Formula, Method, Dopant supersaturation [eV]
Be-doped diamond (C) grown at 850 °C with a dopant concentration of 10^17.3 cm⁻³, VASP (PBEsol with hybrid band edges), 3.43